Simulation summary

r2SCAN+rVV10 predicts that Cu15Sn16I (space group R-3m) has a mean surface energy of the equilibrium shape of 0.62 J/m², a share of the equilibrium shape on its main form of face of 59 %, a flatness of the equilibrium shape of 2.58, an elongation of the equilibrium shape of 1 and a formation energy of a 5 nm particle of 0.113 eV per atom.

r2SCAN meta-GGA predicts that LiHoW2O8 (space group P2/c) has a mean on site force constant (Li) of 37 N/m, a mean on site force constant (Ho) of 220 N/m, a mean on site force constant (W) of 814 N/m and a mean on site force constant (O) of 265 N/m.

r2SCAN meta-GGA gives F hopping between interstitial positions in 3C-SiC (space group F-43m) (-1 charge state) (remark: At the lowest form or the saddle a carrier is only weakly bound, and spreads over much of the supercell; At the highest saddle the closed shell isn't the lowest electronic state) a migration barrier (in all three dimensions) of 2.77 eV.

r2SCAN meta-GGA gives HfNbCAs (space group P63mc) an interband ε2 (3 eV) of 14 and an interband ε2 (5 eV) of 11.

r2SCAN+U predicts that AgBiFe2O6(O2) (space group P1) has a distance to the next valence band of its spin of 0.27 eV.

r2SCAN meta-GGA gives FrPd2F5 (space group Imma) a net moment of 0.00 μB/atom.

M05 predicts that a neutral Se vacancy (site 7 of 8) in Cu4Ga3AlSe8 (space group P1) (32-atom cell) has a theoretical widest gap near the Fermi level of 2.589 eV and a theoretical gap between filled and empty levels of 2.589 eV.

r2SCAN meta-GGA gives CaCuF4 (space group I4/mcm) an energy above hull of 0.0 meV/atom, a cohesive energy of 4.64 eV/atom and a density of 3.99 g/cm³.